At the r²SCAN+SOC level, ordered Sn0.25Ge0.125Si0.625 [Cmm2] shows a conduction-band effective mass of 0.32 m_0.
At the DFT (r2SCAN) level, Li4PdP2S8 [P-1] shows a conduction-band effective mass of 2.80 m_0.
At the r²SCAN+rVV10 level, Ba2LaInS5 [Cmc21] shows a conduction-band effective mass of 0.35 m_0.
At the DFT (r2SCAN) level, SrY2IrO6 [P21/c] shows a conduction-band effective mass of 22.00 m_0.